First-principles data

crystal & space group & method & remark & result \\
\hline
rhombohedral InGa$_3$AsP$_3$ & R3m, #160 & DFT-HSE06 & - & unit-cell volume (hexagonal axes) 535.8 Å³; number of formula units Z 3 \\
cubic Pt$_3$Au & Pm$\bar{3}$m, #221 & DFT-r2SCAN & - & unit cell volume 63.88 Å³; number of atoms in the cell 4 \\
LiCa2C6S2 & R3m & DFT-PBEsol & - & volume of the conventional unit cell (hexagonal axes, Z = 3) 475.9 Å³; volume per atom 14.42 Å³ \\
orthorhombic RaAlInTe$_4$ & I222, #23 & r2SCAN+rVV10 & - & cell volume (Z = 2) 528.1 Å³; volume per atom 37.72 Å³ \\
LuNbSi & P4/nmm & DFT-HSE06 & - & unit cell volume (Z = 2) 118.9 Å³ \\
tetragonal MoPdNi$_2$Ge$_2$ & P4mm, #99 & DFT-r2SCAN & - & unit cell volume 81.34 Å³; number of atoms in the cell 6 \\
cubic Ca$_2$PdPt & Fm$\bar{3}$m, #225 & revTPSS & - & conventional cell volume (16 atoms) 332.0 Å³; volume per atom 20.75 Å³ \\
NaBa2FeS4 & P-1 & DFT-r2SCAN & - & cell volume (16 atoms) 420.5 Å³ \\
cubic Ca$_4$Ir$_7$Sb$_6$ & Im$\bar{3}$m, #229 & DFT-r2SCAN & - & cell volume V 664.7 Å³; number of formula units Z 2 \\
tetragonal KAg$_2$SbSe$_4$ & I$\bar{4}$2m, #121 & DFT-r2SCAN & - & unit cell volume (Z = 2) 462.4 Å³ \\
tetragonal Co$_5$Ni$_2$Pt$_5$ & P4/mmm, #123 & DFT-r2SCAN & - & unit cell volume (Z = 1) 154.9 Å³ \\
cubic CsVN$_2$ & Fd$\bar{3}$m, #227 & PET-OMat-S+D3(BJ) (machine-learned potential) & - & cell volume (32 atoms) 581.9 Å³ \\
cubic LiCa$_4$B$_3$N$_6$ & Im$\bar{3}$m, #229 & DFT-r2SCAN & - & unit cell volume 355.6 Å³; number of atoms in the cell 28 \\
tetragonal K$_4$Al$_2$Nb$_{11}$O$_{20}$F & I4/mmm, #139 & DFT-r2SCAN & - & cell volume V 981.2 Å³; number of formula units Z 2 \\
monoclinic Mg$_4$NbVAs$_6$ & Cm, #8 & DFT-PBEsol & doubtful: it relaxed to a cell whose proportions differ from the given one's by over 8% & volume of the conventional unit cell (Z = 2) 541.5 Å³ \\
tetragonal LaMgSnF & P4/nmm, #129 & DFT-r2SCAN & - & cell volume 179.8 Å³; number of atoms in the cell 8 \\